{"formula": "In2Co2Ge", "sg": "No. 164", "xc": "rMS-RPBEl", "cell volume [Å³]": 79.62, "number of formula units Z": 1}
{"formula": "Sc2TiC2", "sg": "C2/c", "xc": "r²SCAN", "cell volume [Å³]": 288.5, "number of atoms in the cell": 20}